Simulation summary

Task: estimate the r2SCAN+rVV10 result for TlCu(SO4)(OH) [P21/m].
Answer: hole mass (at 11° from a) 30 m_e

Task: estimate the r2SCAN+rVV10 result for hexagonal Zr(0001)/hexagonal CdSe(0001)A.
Answer: shortest distance across 2.66 Å and interface dipole 0.41 eV

Q: What does r2SCAN+rVV10 give for CsBiSnI6 [P312]?
A: The formation energy is -0.77 eV per atom.

Task: estimate the DFT-r2SCAN result for YCuZnAs2 [P3m1].
Answer: energy above hull 9 meV/atom, cohesive energy 3.86 eV/atom and density 6.27 g/cm³